First-principles data

According to r2SCAN+rVV10 with HSE06 band edges, a Te vacancy in cubic CdZn₃Te₄ (P-43m) (in the growth that favours it most) has a formation energy with Fermi level at valence band top (charge +2) of 0.60 eV, a formation energy with Fermi level at valence band top (charge +1) of 1.71 eV, a formation energy with Fermi level at valence band top (charge 0) of 2.07 eV, a formation energy with Fermi level at valence band top (charge -1) of 3.71 eV, a formation energy with Fermi level at valence band top (charge -2) of 5.12 eV and a formation energy with Fermi level at valence band top (charge -3) of 7.70 eV.

At the r2SCAN with HSE06 band edges level, a Se vacancy in cubic ZnBe₃Se₄ (P-43m) (in the growth that favours it most) (remark: further charges may be stable) shows a formation energy with Fermi level at valence band top (charge +2) of -0.32 eV, a formation energy with Fermi level at valence band top (charge +1) of 1.27 eV, a formation energy with Fermi level at valence band top (charge 0) of 2.55 eV, a formation energy with Fermi level at valence band top (charge -1) of 5.37 eV, a formation energy with Fermi level at valence band top (charge -2) of 8.56 eV and a formation energy with Fermi level at valence band top (charge -3) of 12.39 eV.

According to evGW0@r2SCAN, TeS2 (P-3m1) has a calculated band gap of 0.57 eV.

According to hybrid DFT (HSE06), a (100) slab of cubic GaMo₄Te₄Se₄ (F-43m) (Te₂Se₂-terminated, with 2 Mo beneath, from the bulk band edges) has a surface ionization energy of 5.44 eV.

According to DFT (r2SCAN), tetragonal Ca₂ZrPt₄Ge₃ (P-4m2) has an energy of formation of -0.92 eV/atom.

According to hybrid DFT (HSE06), rhombohedral Mg₂BiS (R-3m) has a volume of 22.0 Å³/atom.

At the DFT (r2SCAN) level, TbCr4Al8 (I4/mmm) shows a volume of 16.2 Å³/atom.

At the DFT (r2SCAN) level, Nb2NiCu (P4/mmm) shows a mean Bader basin volume (Nb) of 14.6 Å³, a mean Bader basin volume (Ni) of 14.4 Å³ and a mean Bader basin volume (Cu) of 14.0 Å³.

At the DFT (r2SCAN) level, triclinic LiWO₂ (P-1) shows a volume of 9.3 Å³/atom.

According to DFT (r2SCAN), trigonal Cs₂Al₂Sb₂O₇ (P-3m1) (at 600 K) has a frequency below which heat is carried (50%) of 43 cm-1 and a frequency below which heat is carried (90%) of 248 cm-1.

At the hybrid DFT (HSE06) level, hexagonal Ca₂Co₃O₈ (P6₃mc) shows a sizes of the largest moments within atomic spheres (Co) of 0.86 μB and a sizes of the largest moments within atomic spheres (O) of 0.17 μB.

According to DFT (r2SCAN), SrBiO3 (R3) has a calculated least direct gap with spin-orbit coupling of 2.17 eV.

According to TASK, cubic TaCo₂Al (Fm-3m) (-2.25% biaxial strain in the (001) plane) has a net moment of 0.50 μB/atom. Measurements on unstrained TaCo2Al (L2_1, Fm-3m) find a saturation moment per atom of 0.375 μB.

At the DFT (r2SCAN) level, trigonal PdPtSb₂ (P-3m1) shows an electrons per atom (filled shells, Sb 5p) of 3.2 and a band centre from the Fermi level (filled shells, Sb 5p) of -3.95 eV.

According to r2SCAN+rVV10, amorphous As50P8Te42 (remark: a learned potential made the glass) has a density of 5.195 g/cm³, a Young's modulus of 21.6 GPa, a mean coordination of 2.62, a mean bond length of 2.580 Å and a formation energy of 0.129 eV/atom.

According to mBEEF, a (0001) slab of hexagonal Ag₃Te (P6₃/mmc) (9.5 Å film) has a density of states within about 0.2 eV of the Fermi level of 0.233 states/eV per atom.

At the DFT (r2SCAN) level, hexagonal NaMo₃Se₃ (P6₃/m) shows a states at the Fermi level of 0.011 per eV per atom.

According to DFT (r2SCAN), monoclinic Bi₄Ti₃O₁₂ (Pc) has an electron density of states mass of 1.8 m_e, an effective density of conduction states at 300 K of 6e+19 per cm³, a distance to the next conduction band of 0.12 eV, a hole mass of 5.1 m_e, a hole density of states mass of 6.8 m_e and an effective density of valence states at 300 K of 4.4e+20 per cm³.

According to DFT (r2SCAN), orthorhombic Ti₂Ta₃Al₃ (Pmmm) has a field gradient Vzz (Ti) of -3.41 ×10²¹ V/m², a field gradient's asymmetry (Ti) of 0.86, a quadrupole coupling size (Ti) of 20.3 MHz and a highest NQR line (Ti) of 4.01 MHz.

At the r2SCAN+rVV10 level, tetragonal Fr₃MnH₅ (I4/mcm) shows a volume of 24.5 Å³/atom.

According to DFT (r2SCAN), a (001) slab of Magnéli phase V₈O₁₅ has a surface energy of 1.10 J/m2.

According to DFT (r2SCAN), orthorhombic CoGaAl (Pnma) has a phonon energy below which half of the resistivity at 77 K lies of 19 meV.

At the r2SCAN+U shifted to the HSE06 gap level, monoclinic Ni₂V₄O₉ (Cc) shows a calculated onset above band gap of 0.01 eV, an onset of direct absorption at 10 per μm of 1.68 eV, a direct absorption at 589 nm of 36 per μm and an efficiency of an ideal solar cell 0.5 μm thick by direct absorption of 29.7 %.

According to r2SCAN+rVV10 with HSE06 band edges, Sb on In's site in In2AlSb3 (I-4m2) (in the growth that favours it most) has a formation energy with Fermi level at valence band top (charge +2) of 0.65 eV, a formation energy with Fermi level at valence band top (charge +1) of 0.81 eV, a formation energy with Fermi level at valence band top (charge 0) of 1.34 eV, a formation energy with Fermi level at valence band top (charge -1) of 2.48 eV and a formation energy with Fermi level at valence band top (charge -2) of 3.77 eV.